Simulation summary

With r2SCAN meta-GGA, we obtain for Ir3 Mg2 Sn1 (space group P-3m1) a CIELAB lightness L* of 77, a CIE 1976 a* coordinate of 1, a CIELAB b* (+ yellow, − blue) of 2 and a metric chroma C*ab of 2.

Calculations on Mo9 W1 (space group P4/mmm) with r2SCAN meta-GGA yield a CIELAB lightness L* of 81, a CIE 1976 a* coordinate of 0.00, a CIELAB b* (+ yellow, − blue) of -1 and a metric chroma C*ab of 1.

Calculations on Sb1 Sn5 (space group P6/mmm) with r2SCAN meta-GGA yield a CIELAB lightness L* of 93, a CIE 1976 a* coordinate of -3, a CIELAB b* (+ yellow, − blue) of -3 and a metric chroma C*ab of 4.

With r2SCAN meta-GGA, we obtain for Au2 Ba3 Sn7 (space group Cmmm) a CIELAB lightness L* of 81, a CIE 1976 a* coordinate of 1, a CIELAB b* (+ yellow, − blue) of 6 and a metric chroma C*ab of 6.

Calculations on Pd4 Si2 Sr3 (space group C2/m) with r2SCAN meta-GGA yield a CIELAB lightness L* of 78, a CIE 1976 a* coordinate of 3, a CIELAB b* (+ yellow, − blue) of 8 and a metric chroma C*ab of 9.

With r2SCAN meta-GGA, we obtain for Mg1 Ni1 Ru1 Sn1 (space group F-43m) a CIELAB lightness L* of 74, a CIE 1976 a* coordinate of 2, a CIELAB b* (+ yellow, − blue) of 4 and a metric chroma C*ab of 5.

With r2SCAN meta-GGA, we obtain for LaTaSi3 (space group P63/mmc) a CIELAB lightness L* of 76, a CIE 1976 a* coordinate of -1, a CIELAB b* (+ yellow, − blue) of 1 and a metric chroma C*ab of 2.

Calculations on Co2 Hf2 Ta1 (space group Immm) with r2SCAN meta-GGA yield a CIELAB lightness L* of 82, a CIE 1976 a* coordinate of -2, a CIELAB b* (+ yellow, − blue) of 3 and a metric chroma C*ab of 4.

With r2SCAN meta-GGA, we obtain for Ba1 Pt5 Si2 (space group Immm) a CIELAB lightness L* of 78, a CIE 1976 a* coordinate of 0.00, a CIELAB b* (+ yellow, − blue) of 4 and a metric chroma C*ab of 4.

With r2SCAN meta-GGA, we obtain for Cu4 La3 Pd4 (space group Immm) a CIELAB lightness L* of 76, a CIE 1976 a* coordinate of 1, a CIELAB b* (+ yellow, − blue) of 5 and a metric chroma C*ab of 5.

Calculations on Bi1 C1 Y2 (space group P63/mmc) with r2SCAN meta-GGA yield a CIELAB lightness L* of 77, a CIE 1976 a* coordinate of -1, a CIELAB b* (+ yellow, − blue) of 4 and a metric chroma C*ab of 4.

With r2SCAN meta-GGA, we obtain for La3Ni2Ge4 (space group C2/m) a CIELAB lightness L* of 71, a CIE 1976 a* coordinate of 0.00, a CIELAB b* (+ yellow, − blue) of -2 and a metric chroma C*ab of 2.

Calculations on Ca4 P6 Rh7 (space group Im-3m) with r2SCAN meta-GGA yield a CIELAB lightness L* of 80, a CIE 1976 a* coordinate of -6, a CIELAB b* (+ yellow, − blue) of 8 and a metric chroma C*ab of 10.

Calculations on Sr3Rh4Sn13 (space group Pm-3n) with r2SCAN meta-GGA yield a CIELAB lightness L* of 80, a CIE 1976 a* coordinate of -1, a CIELAB b* (+ yellow, − blue) of 2 and a metric chroma C*ab of 3.

Calculations on Nb3 Pd2 Rh3 (space group Pmmm) with r2SCAN meta-GGA yield a CIELAB lightness L* of 85, a CIE 1976 a* coordinate of 0.00, a CIELAB b* (+ yellow, − blue) of 4 and a metric chroma C*ab of 4.

Calculations on Al9 Ca1 Ni2 (space group I41/amd) with r2SCAN meta-GGA yield a CIELAB lightness L* of 85, a CIE 1976 a* coordinate of 0.00, a CIELAB b* (+ yellow, − blue) of 3 and a metric chroma C*ab of 3.

Calculations on Hf5 Rh3 (space group P4/mmm) with r2SCAN meta-GGA yield a CIELAB lightness L* of 78, a CIE 1976 a* coordinate of -1, a CIELAB b* (+ yellow, − blue) of 7 and a metric chroma C*ab of 7.

With r2SCAN meta-GGA, we obtain for CaMoB3 (space group P21/m) a CIELAB lightness L* of 76, a CIE 1976 a* coordinate of -3, a CIELAB b* (+ yellow, − blue) of 3 and a metric chroma C*ab of 4.

With r2SCAN meta-GGA, we obtain for Rh1 Ta1 Ti1 (space group C2/m) a CIELAB lightness L* of 79, a CIE 1976 a* coordinate of -1, a CIELAB b* (+ yellow, − blue) of 0.00 and a metric chroma C*ab of 1.

Calculations on Al2 C1 Mn2 Y1 (space group P4/mmm) with r2SCAN meta-GGA yield a CIELAB lightness L* of 75, a CIE 1976 a* coordinate of 4, a CIELAB b* (+ yellow, − blue) of 4 and a metric chroma C*ab of 6.

Calculations on Cu2 Pt1 Si1 (space group Immm) with r2SCAN meta-GGA yield a CIELAB lightness L* of 80, a CIE 1976 a* coordinate of 1, a CIELAB b* (+ yellow, − blue) of 2 and a metric chroma C*ab of 2.

With r2SCAN meta-GGA, we obtain for Pd1 Rh1 Ti2 (space group P4/mmm) a CIELAB lightness L* of 76, a CIE 1976 a* coordinate of 2, a CIELAB b* (+ yellow, − blue) of 2 and a metric chroma C*ab of 3.

With r2SCAN meta-GGA, we obtain for Ga1 In1 Si2 Sr3 (space group Imm2) a CIELAB lightness L* of 71, a CIE 1976 a* coordinate of -4, a CIELAB b* (+ yellow, − blue) of -2 and a metric chroma C*ab of 4.

With r2SCAN+U, we obtain for F1 Ni1 O2 (space group C2221) a CIELAB lightness L* of 50, a CIE 1976 a* coordinate of 31, a CIELAB b* (+ yellow, − blue) of 4 and a metric chroma C*ab of 31.

With r2SCAN meta-GGA, we obtain for Ge1 Si1 Y2 (space group Amm2) a CIELAB lightness L* of 70, a CIE 1976 a* coordinate of 2, a CIELAB b* (+ yellow, − blue) of -5 and a metric chroma C*ab of 6.

With r2SCAN meta-GGA, we obtain for Nb6MoCr (space group I4/mmm) a CIELAB lightness L* of 81, a CIE 1976 a* coordinate of 0.00, a CIELAB b* (+ yellow, − blue) of 1 and a metric chroma C*ab of 1.

Calculations on CuGaTiTe3 (space group P21/m) with r2SCAN+rVV10 yield a CIELAB lightness L* of 75, a CIE 1976 a* coordinate of 1, a CIELAB b* (+ yellow, − blue) of 5 and a metric chroma C*ab of 5.

Calculations on BiSb2 (space group C2/m) with r2SCAN+rVV10 yield a CIELAB lightness L* of 79, a CIE 1976 a* coordinate of 1, a CIELAB b* (+ yellow, − blue) of -3 and a metric chroma C*ab of 3.

With r2SCAN meta-GGA, we obtain for Ge1 Lu1 Rh1 (space group Pnma) a CIELAB lightness L* of 73, a CIE 1976 a* coordinate of -3, a CIELAB b* (+ yellow, − blue) of 1 and a metric chroma C*ab of 3.

Calculations on Rh1 V8 (space group I4/mmm) with r2SCAN meta-GGA yield a CIELAB lightness L* of 81, a CIE 1976 a* coordinate of 3, a CIELAB b* (+ yellow, − blue) of 4 and a metric chroma C*ab of 5.

With r2SCAN meta-GGA, we obtain for Cu1 Ni1 Ti2 (space group P4/mmm) a CIELAB lightness L* of 69, a CIE 1976 a* coordinate of 1, a CIELAB b* (+ yellow, − blue) of -6 and a metric chroma C*ab of 6.

Calculations on LaSn2Ge (space group P4/mmm) with r2SCAN meta-GGA yield a CIELAB lightness L* of 86, a CIE 1976 a* coordinate of 0.00, a CIELAB b* (+ yellow, − blue) of 1 and a metric chroma C*ab of 1.